Computed values

[DFT-HSE06] ordered Sn0.1Si0.3Ge0.6 (Cm), +2.25% shear strain between [010] and [100]: lowest optical phonon at the zone centre (negative if imaginary) = 71.61 cm⁻¹
[DFT-r2SCAN] ordered KTa0.5Nb2.5O8 (P1): lowest optical phonon at the zone centre (negative if imaginary) = 66.58 cm⁻¹, mean electronic relative permittivity = 4.789, long-wavelength refractive index (mean over directions) = 2.188